formula & space group & functional & result \\
\hline
christelite (Cu2Zn3(SO4)2(OH)6·4H2O) & - & r²SCAN+U & H–O nearest-neighbor distance 0.97 angstrom; S–O nearest-neighbor distance 1.48 angstrom; Cu–O nearest-neighbor distance 1.94 angstrom; Zn–O nearest-neighbor distance 2.04 angstrom \\
RhAuGe2 & R-3m & r2SCAN & Au–Ge nearest-neighbor distance 2.47 angstrom; Rh–Ge nearest-neighbor distance 2.52 angstrom \\
Mg4WRh5 & P4/mmm, no. 123 & r2SCAN & Mg–Rh nearest-neighbor distance 2.63 angstrom; W–Rh nearest-neighbor distance 2.68 angstrom \\
Nb2Rh6B & Fm-3m & r2SCAN & Rh–B nearest-neighbor distance 2.04 angstrom; Nb–Rh nearest-neighbor distance 2.80 angstrom \\
Pt5Ge & P-1 & r2SCAN & Pt–Ge nearest-neighbor distance 2.50 angstrom \\
Eu4NiRe2O12 & R3m, no. 160 & r²SCAN+U & Re–O nearest-neighbor distance 1.81 angstrom; Ni–O nearest-neighbor distance 1.95 angstrom; Eu–O nearest-neighbor distance 2.49 angstrom \\
CsGdTe2 & P63/mmc, no. 194 & r²SCAN+rVV10 & Gd–Te nearest-neighbor distance 3.13 angstrom; Cs–Te nearest-neighbor distance 3.77 angstrom \\
LaMn2B6 & Immm, no. 71 & r2SCAN & shortest B–B distance 1.77 angstrom; Mn–B nearest-neighbor distance 2.16 angstrom; La–B nearest-neighbor distance 2.88 angstrom \\
PaTcPO & P4/nmm, no. 129 & r2SCAN & Tc–P nearest-neighbor distance 2.34 angstrom; Pa–O nearest-neighbor distance 2.38 angstrom \\
Ba4PSe2Cl & P2/m, no. 10 & r²SCAN+rVV10 & Ba–P nearest-neighbor distance 3.18 angstrom; Ba–Se nearest-neighbor distance 3.24 angstrom; Ba–Cl nearest-neighbor distance 3.28 angstrom \\
NaBeVO4 & I-4 & r2SCAN & Be–O nearest-neighbor distance 1.62 angstrom; V–O nearest-neighbor distance 1.71 angstrom; Na–O nearest-neighbor distance 2.37 angstrom \\
Ra2MgPaO6 & Fm-3m, no. 225 & r2SCAN & Mg–O nearest-neighbor distance 2.13 angstrom; Pa–O nearest-neighbor distance 2.15 angstrom; Ra–O nearest-neighbor distance 3.03 angstrom \\
alpha-Ba2ZrF8 & - & r2SCAN & Zr–F nearest-neighbor distance 2.07 angstrom; Ba–F nearest-neighbor distance 2.70 angstrom \\
Ce2OBr3 & C2/m, no. 12 & r²SCAN+rVV10 & Ce–O nearest-neighbor distance 2.37 angstrom; Ce–Br nearest-neighbor distance 2.97 angstrom \\
AgBIF4 & C2/m & r²SCAN+rVV10 & B–F nearest-neighbor distance 1.37 angstrom; Ag–F nearest-neighbor distance 2.37 angstrom; Ag–I nearest-neighbor distance 2.82 angstrom \\
NaLi2PdF8 & P2/m & r2SCAN & Pd–F nearest-neighbor distance 1.92 angstrom; shortest F–F distance 1.93 angstrom; Li–F nearest-neighbor distance 2.00 angstrom; Na–F nearest-neighbor distance 2.27 angstrom \\
Fr5CuSb2 & R-3m, no. 166 & r²SCAN+rVV10 & Cu–Sb nearest-neighbor distance 2.49 angstrom; Fr–Cu nearest-neighbor distance 3.84 angstrom; Fr–Sb nearest-neighbor distance 3.89 angstrom; shortest Fr–Fr distance 4.04 angstrom \\
Cr2Al & I4/mmm, no. 139 & r2SCAN & shortest Cr–Cr distance 2.51 angstrom; Cr–Al nearest-neighbor distance 2.63 angstrom \\
CaZn2P2 & P-3m1, no. 164 & r2SCAN & Zn–P nearest-neighbor distance 2.42 angstrom; Ca–P nearest-neighbor distance 2.93 angstrom \\
RbHf2(PO4)3 & R-3c & r2SCAN & P–O nearest-neighbor distance 1.53 angstrom; Hf–O nearest-neighbor distance 2.06 angstrom; Rb–O nearest-neighbor distance 2.94 angstrom \\
Na3NpBr6 & P21/c, no. 14 & r²SCAN+U & Na–Br nearest-neighbor distance 2.87 angstrom; Np–Br nearest-neighbor distance 2.88 angstrom \\
CaO & P63/mmc, no. 194 & r2SCAN & Ca–O nearest-neighbor distance 2.30 angstrom \\
rock-salt CsF & Fm-3m & r2SCAN & Cs–F nearest-neighbor distance 3.01 angstrom \\
Cs2NiIrO6 & P-3m1 & r²SCAN+U & Ni–O nearest-neighbor distance 1.89 angstrom; Ir–O nearest-neighbor distance 1.93 angstrom; Cs–O nearest-neighbor distance 3.21 angstrom \\
Sc2Co2In & Cmmm & r2SCAN & shortest Co–Co distance 2.32 angstrom; Sc–Co nearest-neighbor distance 2.65 angstrom; Co–In nearest-neighbor distance 2.80 angstrom \\
Mg3Zr4 & P63/m & r2SCAN & Mg–Zr nearest-neighbor distance 3.11 angstrom; shortest Zr–Zr distance 3.11 angstrom \\
PtSe2 & R-3m, no. 166 & r²SCAN+rVV10 & Pt–Se nearest-neighbor distance 2.51 angstrom \\
Nb2PdS5 & C2/m, no. 12 & r2SCAN & Pd–S nearest-neighbor distance 2.34 angstrom; Nb–S nearest-neighbor distance 2.46 angstrom \\
Na4MnNp3Se8 & R-3m, no. 166 & r²SCAN+rVV10 & Mn–Se nearest-neighbor distance 2.81 angstrom; Np–Se nearest-neighbor distance 2.89 angstrom; Na–Se nearest-neighbor distance 2.98 angstrom \\
Au2SnS3 & Cmc21, no. 36 & r²SCAN+rVV10 & Au–S nearest-neighbor distance 2.30 angstrom; Sn–S nearest-neighbor distance 2.41 angstrom \\
AgHfCl6 & C2/m & r²SCAN+rVV10 & Hf–Cl nearest-neighbor distance 2.39 angstrom; Ag–Cl nearest-neighbor distance 2.48 angstrom \\
CaIn2UTe4 & P2/m, no. 10 & r²SCAN+rVV10 & U–Te nearest-neighbor distance 3.06 angstrom; Ca–Te nearest-neighbor distance 3.17 angstrom; In–Te nearest-neighbor distance 3.28 angstrom \\